Computed values

With DFT-r2SCAN, we obtain for Sr3Au2Ge4 (C2/m) (remark: metallic, and in good metals electrons carry most of the heat) a bulk over shear modulus of 1.69, a longitudinal sound speed of 3.90 km/s, a transverse sound speed of 2.24 km/s, a mean sound speed of 2.49 km/s, a Debye temperature of 252 K and a minimum lattice thermal conductivity of 0.54 W/(m K).

With r2SCAN shifted to the HSE06 gap + spin-orbit coupling, we obtain for As1 Li1 N1 Pa1 (P4/nmm, tetragonal) a refractive index at 589 nm (across c) of 3.97 and a refractive index at 589 nm (along c) of 4.36.